[r²SCAN+rVV10] amorphous carbon-hydrogen (53 at.% C and 47 at.% H, 1.947 g/cc) (remark: a learned potential made the glass; the glass is under strong stress): k_min(300 K) in the Cahill-Pohl model = 2.0 W/m·K, Cahill–Pohl κ_min in the high-temperature limit = 3.7 W/m·K, longitudinal sound velocity = 10.5 km s⁻¹, transverse speed of sound = 5.56 km s⁻¹
[r²SCAN] orthorhombic Mo2B(111) surface [Fddd]: surface energy = 3.3 J m⁻²
[r²SCAN] orthorhombic Ti4Pd5Al [Pmmm]: G = 59.7 GPa, modulus of elasticity = 160 GPa, Poisson coefficient = 0.34, density = 8.17 g/cm3, inverse volume compressibility = 163 GPa, elastic anisotropy (universal index) = 1.5
[r²SCAN+rVV10] monoclinic La4IrAsSe2 [P2/m]: plasma frequency = 2.14 eV, r.m.s. Fermi speed = 2.52 ×10⁵ m/s, ρλ = 29.6 ×10⁻¹⁶ Ω m², ωp,min = 1.82 eV, Drude plasma energy (maximum over directions) = 2.36 eV, electrical resistivity times electron mean free path (ρ·λ) for transport along the best axis = 24.3 ×10⁻¹⁶ Ω m²
[r²SCAN+rVV10] bilayer NbSe2 (space group 160): normal stiffness = 74.6 GPa/nm, interlayer shear stiffness = 17.2 GPa/nm, vertical gap between the layers' outermost atomic centres = 3.112 Å
[r²SCAN] monoclinic GeSiON2 [Cm]: single-crystal elastic constant C46 = -1.2 GPa
[r²SCAN] cubic Ca12Pd6Bi [Im-3]: volume-normalized absorption cross section of a small nanosphere in water (400–700 nm) = 31 μm²/μm³, volume-normalized absorption cross section of a small nanosphere in water (700–1350 nm) = 9.0 μm²/μm³
[r²SCAN] monoclinic Li2CuHgF8 [C2/m]: Vzz at the Li nucleus = -0.076 ×10²¹ V/m², modulus of the lithium nuclear quadrupole coupling e²Qq/h = 0.073 MHz, highest nuclear quadrupole resonance frequency of lithium = 0.040 MHz, EFG asymmetry (Cu) = 0.04
[r²SCAN] Y3InSbAsTe2 [R3m]: average surface energy of the equilibrium crystal shape = 0.29 J m⁻², proportion of the equilibrium particle surface occupied by the dominant facet type = 59 %, flatness of the Wulff polyhedron = 3.56, Wulff shape elongation = 1, sphericity of the equilibrium crystal shape = 0.69, ΔEf (5 nm particle) = -1.272 eV per atom
[r²SCAN] monoclinic BaGaBi2 [C2/m]: net magnetic moment μ = 0.0 Bohr magnetons per atom
[HSE06] P-4m2 AlInP2(001) [zincblende (100)] on I-42d MgGeP2(001), fit 2 (remark: not checked against measurements): valence band discontinuity ΔEv (positive if higher in AlInP2) = 0.01 eV, conduction band discontinuity ΔEc (positive if higher in AlInP2) = 0.11 eV
[r²SCAN+U and HSE06] monoclinic Ge2MoO6 [C2/c]: static dielectric constant κ = 11
[r²SCAN+rVV10] SrAgCrTe3 [P21/m]: Vzz at the Ag nucleus = 1.17 ×10²¹ V/m², EFG asymmetry (Ag) = 0.35, Vzz at the Sr nucleus = 2.39 ×10²¹ V/m², EFG asymmetry (Sr) = 0.37, modulus of the strontium nuclear quadrupole coupling e²Qq/h = 17.6 MHz, highest nuclear quadrupole resonance frequency of strontium = 2.90 MHz
[PBEsol] InZn2Sn [Fm-3m]: DOS near EF (about ±0.2 eV) = 0.433 states/eV per atom, ħω_p (directional average) = 10.52 eV, mean ρ0 × λ over crystal directions = 6.776 10⁻¹⁶ Ω m²
[r²SCAN] tetragonal ScGeTe [P4/nmm]: unscreened Drude ħω_p = 5.45 eV, minimum unscreened ħω_p over polarizations = 3.56 eV, energy of the lowest-lying plasmon = 17.16 eV, fraction of incident sunlight absorbed by an opaque specimen = 44 %, daylight transmittance of a 10 nm film = 35 %, hyperbolic bandwidth = 0.00 eV
[r²SCAN+SOC] RbZn(HSeO3)2Br [P2/c]: valence-band spin splitting Δv = 0.00 meV, spin-splitting parameter α of the valence band = 0.00 eV Å, spin-orbit-induced spin splitting in the conduction band = 0.00 meV, linear spin-splitting coefficient of the conduction band = 0.00 eV Å
[PBEsol] Sc3Zn4SnSi [P-6]: polycrystalline longitudinal sound velocity = 5.565 km s⁻¹, transverse wave speed cT in a polycrystalline solid = 3.313 km s⁻¹, Debye characteristic temperature from elastic data = 422.7 K
[r²SCAN+rVV10] orthorhombic CsH [Cmcm]: effective mass of electrons along the crystallographic b axis = 0.38 mₑ, a-axis electron effective mass = 0.42 mₑ, conduction-band effective mass along c = 0.59 mₑ
[r²SCAN+rVV10] monoclinic Cs2Ra2O3 [P21/c]: E above hull = 53 meV atom⁻¹, cohesive energy per atom = 3.87 eV per atom, density = 6.34 g/cm3, E_form (SOC) = -1.957 eV per atom
[r²SCAN+rVV10] cubic K2NiF6 [Fm-3m]: volume = 14 A^3/atom
[rVV10] C10H4F2O2S [Pnma], at 6 GPa: computed energy band gap = 2.5 eV
[r²SCAN+rVV10] triclinic InAsSe3S [P1]: single-crystal elastic constant C11 = 37.5 GPa, single-crystal elastic constant C12 = 9.3 GPa, single-crystal elastic constant C13 = 22.7 GPa, single-crystal elastic constant C22 = 32.4 GPa, single-crystal elastic constant C23 = 21.8 GPa, single-crystal elastic constant C33 = 34.4 GPa
[HISS] Ag2Al5 [C2/m], on the lattice of Co2Al5: computed energy band gap = 0.0 eV
[r²SCAN] trigonal ZrNi2P2 [P-3m1]: mean-field ordering temperature = 99 K, Curie-Weiss temperature θCW = 70 K, magnon bandwidth W = 270 meV
[r²SCAN+rVV10] lanthanum hexaboride (111) [Pm-3m]/tantalum phosphide (101) [I41md]: work per unit area to separate the interface into two free surfaces = 1.85 J m⁻², minimum atom–atom distance between film and substrate = 1.94 Å, contact potential difference V_CPD = -0.79 eV
[HSE06] orthorhombic BaFePu2N4 [Cmcm]: computed energy band gap = 0.0 eV
[r²SCAN] Ba4PbZr3O12 [Im-3m]: computed electronic band gap Eg with SOC included = 2.84 eV
[r²SCAN] hexagonal URh6Si4 [P-6m2]: ⟨ε2^inter⟩ (800–2500 nm) = 31
[HSE06] monoclinic WO3 [P21/c], temperature: 300: lattice thermal conductivity along the most conductive direction at 300 K from the Boltzmann transport equation with HSE06 = 13.54 W/m·K, average isotopically pure lattice thermal conductivity at 300 K (BTE, HSE06) = 9.16 W/m·K, Γ_4ph/Γ_total of heat-carrying modes (300 K, BTE, HSE06) = 10.1 %, Λ50 at 300 K (phonon BTE, HSE06) = 8.1 nm, κL along a at 300 K (HSE06, BTE) = 13.54 W/m·K, lattice contribution to the thermal conductivity along b at 300 K (Boltzmann transport, HSE06 hybrid functional) = 5.93 W/m·K
[r²SCAN] rhombohedral Ba6IrPt [R-3]: single-crystal elastic constant C11 = 24.1 GPa, single-crystal elastic constant C12 = 7.0 GPa, single-crystal elastic constant C13 = 10.4 GPa, single-crystal elastic constant C33 = 33.4 GPa, single-crystal elastic constant C44 = 8.8 GPa, single-crystal elastic constant C14 = -2.6 GPa
[r²SCAN+rVV10] monoclinic NiFeAl2S5 [C2]: density = 3.06 g/cm3, energy relative to competing phases = 65 meV atom⁻¹, cohesive energy per atom = 4.50 eV per atom
[r²SCAN] tetragonal La2Cu2In [P4/mbm]: unscreened plasma energy ħω_pl = 3.4 eV, RMS Fermi speed = 0.39 ×10⁶ m/s, ω_log = 7.7 meV, ħω̄_2 = 9.8 meV, λ⟨(ħω)²⟩ = 66 meV², λ-weighted median phonon energy = 8.2 meV